Simulation summary

[r2SCAN meta-GGA] Ga2Rh3Ti in P-3m1: volumetric mass density = 9.90 g cm⁻³, decomposition energy (negative if stable) = 31 meV/atom, cohesive energy Ec = 5.29 eV atom⁻¹, density of states at the Fermi energy = 0.65 per eV per atom
[r2SCAN meta-GGA] SrCa2Pd2Pt7 in R-3m, neutral Ca vacancy, Ca-rich: unrelaxed formation energy E_f = 3.90 eV, total magnetic moment change ΔM = 0.0 Bohr magnetons
[r2SCAN meta-GGA] GaSn7 in P-43m, (210) surface: E_vac − EF = 4.42 eV
[G0W0 from r2SCAN] CaN4 in P4/mbm: G0W0 band narrowing at the Fermi level (r2SCAN starting point) = 7 %, occupied bandwidth from G₀W₀ on top of r²SCAN = 1.55 eV, Fermi-level renormalisation factor Z from single-shot GW on r²SCAN = 0.55